Computed values

## CoCu<sub>2</sub>In<sub>2</sub> (P3m1, trigonal)
r²SCAN results
remark: doubtful; another spin order may be lower
net moment per formula unit: 1.45 μB

## tetragonal CeC2 (I4/mmm)
r2SCAN0 results
remark: in its own antiferromagnetic order
net moment per formula unit: 0.00 μB

## Gd2YMn4Sn4 intermetallic (Immm)
GGA-PBEsol results
remark: not the ground state
net moment per formula unit: 26.69 μB

## IrGa<sub>3</sub> (P4<sub>2</sub>/mnm, tetragonal)
r²SCAN results
net moment per formula unit: 0.00 μB

## Hf<sub>2</sub>VSnSe<sub>8</sub> (P2/m, monoclinic)
r2SCAN+D3(BJ) results
remark: not the ground state; doubtful
net moment per formula unit: 1.15 μB

## Fe<sub>2</sub>SeTe (C222, orthorhombic)
RPBE results
net moment per formula unit: 0.00 μB

## PbZr<sub>3</sub>Si<sub>4</sub>O<sub>16</sub> (C222, orthorhombic)
r2SCAN+rVV10 results
net moment per formula unit: 0.00 μB

## chalcopyrite CuAlTe<sub>2</sub>
r2SCAN+rVV10 results
net moment per formula unit: 0.00 μB